Simulation summary

DFT (r2SCAN) run on tetragonal MoSrO4 finished: dE_g/dT due to thermal expansion at 300 K = 0.02 meV/K, thermal-expansion term of the zero-point band-gap renormalisation = 2 meV, lattice-expansion term of the band-gap renormalisation at 300 K = 5 meV
r²SCAN+rVV10 with HSE06 band edges run on Rb2S2 [P-62m], Se on S's site, site 4h at 1/3 2/3 0.18, in the growth that favours it most (remark: further charges may be stable) finished: E_form at the VBM (q = 0) = 0.12 eV